First-principles data

- TaMnTe4 (space group P2/m): HSE06 net magnetic moment 0.70 μB/atom